| Formula | Symmetry | Theory | Result |
|---|---|---|---|
| trigonal NaTlReCl₆ (sodium thallium rhenium chloride) | #163 | r2SCAN+rVV10 shifted to the HSE06 gap | long-wavelength limit of the optical refractive index n_∞ 1.90; high-frequency dielectric constant 3.61; RI at 589 nm 1.98; birefringence in the long-wavelength limit 0.017; birefringence at 589 nm 0.026; Abbe no. 12 |
| monoclinic K₂Y₂PaSe₆ (potassium yttrium protactinium selenide) | #12 | r2SCAN+rVV10 shifted to the HSE06 gap | long-wavelength limit of the optical refractive index n_∞ 2.18; high-frequency dielectric constant 4.77; RI at 589 nm 2.39; birefringence in the long-wavelength limit 0.172; birefringence at 589 nm 0.343; direct absorption onset at α = 1 μm⁻¹ 2.14 eV |
| triclinic C₁₀H₁₃Cl₂NO₄ | #2 | r2SCAN+rVV10 shifted to the HSE06 gap | long-wavelength limit of the optical refractive index n_∞ 1.79; high-frequency dielectric constant 3.21; RI at 589 nm 1.92; birefringence in the long-wavelength limit 0.472; birefringence at 589 nm 0.603; direct absorption onset at α = 1 μm⁻¹ 2.30 eV |
| Mg3SnTe4 | I-42m | r2SCAN+rVV10 shifted to the HSE06 gap | long-wavelength limit of the optical refractive index n_∞ 2.60; high-frequency dielectric constant 6.74; RI at 589 nm 3.50; birefringence in the long-wavelength limit 0.073; birefringence at 589 nm 0.581; direct absorption onset at α = 1 μm⁻¹ 2.10 eV |
| trigonal Ho₂O₂Se | #164 | r2SCAN shifted to the HSE06 gap | long-wavelength limit of the optical refractive index n_∞ 2.24; high-frequency dielectric constant 5.02; RI at 589 nm 2.31; birefringence in the long-wavelength limit 0.036; birefringence at 589 nm 0.037; Abbe no. 25 |
| tetragonal AgInI₄ (silver indium iodide) | #82 | r2SCAN+rVV10 shifted to the HSE06 gap | long-wavelength limit of the optical refractive index n_∞ 2.14; high-frequency dielectric constant 4.57; RI at 589 nm 2.26; birefringence in the long-wavelength limit 0.007; birefringence at 589 nm 0.003; Abbe no. 10 |
| monoclinic BiGaTe (bismuth gallium telluride) | #8 | r2SCAN+rVV10 shifted to the HSE06 gap | long-wavelength limit of the optical refractive index n_∞ 4.23; high-frequency dielectric constant 17.9; RI at 589 nm 4.41; birefringence in the long-wavelength limit 0.529; birefringence at 589 nm 1.358; direct absorption onset at α = 1 μm⁻¹ 0.90 eV |
| orthorhombic RbNa₈Ga₃P₆ (rubidium sodium gallium phosphide) | #62 | r2SCAN shifted to the HSE06 gap | long-wavelength limit of the optical refractive index n_∞ 2.59; high-frequency dielectric constant 6.71; RI at 589 nm 3.11; birefringence in the long-wavelength limit 0.586; birefringence at 589 nm 1.067; direct absorption onset at α = 1 μm⁻¹ 1.70 eV |
| tetragonal LaBiOTe₂ | #129 | r2SCAN+rVV10 shifted to the HSE06 gap | long-wavelength limit of the optical refractive index n_∞ 4.58; high-frequency dielectric constant 21.0; birefringence in the long-wavelength limit 1.783; birefringence at 589 nm 1.412; direct absorption onset at α = 1 μm⁻¹ 0.93 eV |
| monoclinic GaHCl₂ | #15 | r2SCAN+rVV10 shifted to the HSE06 gap | long-wavelength limit of the optical refractive index n_∞ 1.74; high-frequency dielectric constant 3.02; RI at 589 nm 1.77; birefringence in the long-wavelength limit 0.033; birefringence at 589 nm 0.034; Abbe no. 40 |
| monoclinic K₂LiInMo₃O₁₂ | #4 | r2SCAN shifted to the HSE06 gap | long-wavelength limit of the optical refractive index n_∞ 1.83; high-frequency dielectric constant 3.33; RI at 589 nm 1.86; birefringence in the long-wavelength limit 0.006; birefringence at 589 nm 0.006; Abbe no. 31 |
| tetragonal RbNdTe₄ (rubidium neodymium telluride) | #125 | r2SCAN+rVV10 shifted to the HSE06 gap | long-wavelength limit of the optical refractive index n_∞ 2.95; high-frequency dielectric constant 8.70; RI at 589 nm 4.04; birefringence in the long-wavelength limit 0.798; birefringence at 589 nm 1.877; direct absorption onset at α = 1 μm⁻¹ 1.89 eV |